crystal & symmetry & theory & result \\
\hline
TaCrN$_{2}$ & Pmm2 & PBE & unit cell volume 38.53 Å³; number of formula units Z 1 \\
Fe$_{2}$Pd$_{3}$Ni & C2/m & SOGGA11 & volume of the unit cell (12 atoms) 168.3 Å³ \\
zircon gadolinium vanadate & - & PBE & volume of the conventional unit cell (Z = 4) 337.4 Å³; volume per atom 14.06 Å³ \\
Ga5Al3N3Sb4As & P3m1 & SevenNet-0 (machine-learned potential) & unit cell volume (16 atoms) 339.0 Å³; volume per atom 21.19 Å³ \\